DFT results

We ran r2SCAN with HSE06 band edges on silver-site strontium (Sr_{Ag}) in triclinic CuAg2AsO4 in P1, triclinic (site 1a at 0.17 0.75 0.53) and found that its E(0/+) - E_VBM is 0.99 eV and its E_CBM - E(0/+) is 0.11 eV. We ran r2SCAN on Li2SrNiH8 in P-3m1 and found that its distance to the convex hull is 14 meV/atom, its E_coh is 2.72 eV/atom and its D_calc is 2.51 g/cm3. We ran PBEsol on a (101)-oriented surface of tetragonal Ti5Te4 in I4/m, tetragonal (3.4 Å film) and found that its work function is 4.3 eV. When tetragonal Pt6PdRh in P4/mmm, tetragonal is calculated with r2SCAN, the ε″ (interband, 3 eV) is 12 and the ε″ (interband, 5 eV) is 4.4. We ran r2SCAN + spin-orbit coupling on rhombohedral Mn7Cr2Hf3 in R-3m, rhombohedral and found that its orbital moment μ_L of Cr for spins parallel to [0.50 1 −0.21] is -0.038 μB and its orbital contribution to the Cr magnetic moment with spins oriented along the a axis is -0.032 μB. We ran r2SCAN+rVV10 on Ba3AgO in C2/m and found that its distance to the convex hull is 107 meV/atom, its E_coh is 3.66 eV/atom and its D_calc is 4.74 g/cm3. We ran HSE12s on orthorhombic Ni2Sc2Si in Immm, orthorhombic (-2.25% biaxial strain in the (001) plane) and found that its calculated electronic band gap is 0.0 eV. When orthorhombic C8H20BNaO4 in P2_12_12, orthorhombic is calculated with r2SCAN+rVV10, the elastic modulus c11 is 10.5 GPa, the elastic modulus c12 is 7.6 GPa, the elastic modulus c13 is 5.5 GPa, the elastic modulus c22 is 14.6 GPa, the elastic modulus c23 is 5.7 GPa and the elastic modulus c33 is 37.4 GPa. We ran PBEsol on monoclinic PbNiAg2O4 in P2/m, monoclinic (remark: not the ground state) and found that its volume is 14 Å³ per atom. We ran HSE06 on monoclinic Ga2NiCl8 in C2/c, monoclinic and found that its calculated minimum direct band gap is 4.44 eV. We ran r2SCAN on tetragonal PtZrBa in P4/nmm, tetragonal and found that its minimum Zr–Pt interatomic distance is 2.70 Å and its minimum Ba–Pt interatomic distance is 3.42 Å. When triclinic NbTi3Zr2CsO13 in P-1, triclinic (gap: HSE06, wavelength: 589, thickness: 500) is calculated with r2SCAN with independent particles and HSE06's gap, at long wavelengths, the long-wavelength refractive index (IPA) is 1.86 and the long-wavelength birefringence in the independent-particle approximation is 0.174.